Computed values

compound & space group & functional & volume of the conventional unit cell [Å³] & number of atoms in the cell \\
\hline
SrTe3 & P-421m & AM05 & 257.3 & 8 \\